Calculations on LaIr2In2 in P4/nmm with DFT (r2SCAN) yield a unit cell volume (Z = 2) of 222.2 Å³ and a volume per atom of 22.22 Å³.
Calculations on AuCu₃Al₂ in No. 141 with r2SCAN+rVV10 yield a unit cell volume of 318.8 Å³, a number of formula units Z of 4 and a volume per atom of 13.28 Å³.
With DFT (r2SCAN), we obtain for Pb₃Hf₂O₇ in No. 139 a unit cell volume (Z = 2) of 357.8 Å³ and a volume per atom of 14.91 Å³.
Calculations on NaTaTe₂ in No. 194 with r2SCAN+rVV10 yield a unit cell volume (Z = 2) of 198.4 Å³.
With DFT (r2SCAN), we obtain for Mg₂SeTe in No. 166 a unit cell volume (hexagonal axes) of 279.3 Å³, a number of formula units Z of 3 and a volume per atom of 23.28 Å³.
With PET-MAD-S 1.6 (machine-learned potential), we obtain for ordered Hg₀.₂Zn₀.₈Se₀.₈Te₀.₂ in No. 44 a unit cell volume of 501.5 Å³ and a number of atoms in the cell of 20.
With DFT (r2SCAN), we obtain for Ta₄Si₃ in No. 140 a unit cell volume of 2178 Å³, a number of formula units Z of 20 and a volume per atom of 15.56 Å³.
Calculations on SnS in Pmn21 with DFT (LDA) yield a unit cell volume of 92.77 Å³ and a number of atoms in the cell of 4.
Calculations on A15 Zr₃Au with EAM (force field) yield a unit cell volume of 183.9 Å³ and a number of atoms in the cell of 8.
With r2SCAN+rVV10, we obtain for SbAlO3 in R3m a unit cell volume (hexagonal axes) of 169.0 Å³, a number of formula units Z of 3 and a volume per atom of 11.27 Å³.
With OFR2, we obtain for Pd₃Ag₂Sn in No. 65 a unit cell volume (12 atoms) of 194.0 Å³ and a volume per atom of 16.16 Å³.
Calculations on LuYTl₆ in No. 123 with DFT (r2SCAN) yield a unit cell volume of 209.5 Å³ and a number of atoms in the cell of 8.
With DFT-PBEsol, we obtain for ordered Mg₀.₇₅Cd₀.₂₅S in No. 187 a unit cell volume of 173.7 Å³ and a number of atoms in the cell of 8.
With PET-OMAD-S (machine-learned potential), we obtain for In₂GaBi₃ in No. 8 a unit cell volume of 334.2 Å³ and a number of formula units Z of 2.
Calculations on LaTaCoAu in No. 38 with MACE-MPA-0 (machine-learned potential) yield a unit cell volume (8 atoms) of 167.1 Å³ and a volume per atom of 20.89 Å³.
Calculations on LaMn₄Al₈ in No. 139 with DFT-PBE yield a unit cell volume (26 atoms) of 409.2 Å³.